Simulation summary

Co5Pt in Cm by r²SCAN => plasma frequency 5.85 eV, rms Fermi velocity 4.45 ×10⁵ m/s, resistivity times mean free path 8.65 ×10⁻¹⁶ Ω m², lowest plasma frequency 5.43 eV, highest plasma frequency 6.26 eV, resistivity times mean free path along best axis 6.82 ×10⁻¹⁶ Ω m²
FeCu3Zn4 in P4/mmm by r²SCAN => plasma frequency 6.35 eV, rms Fermi velocity 7.85 ×10⁵ m/s, resistivity times mean free path 10.2 ×10⁻¹⁶ Ω m², lowest plasma frequency 5.50 eV, highest plasma frequency 6.73 eV, resistivity times mean free path along best axis 9.09 ×10⁻¹⁶ Ω m²